formula  space group  functional  volume per atom [Å3/atom]
orthorhombic Si(OH)F₃  C222₁  r2SCAN+rVV10  8.6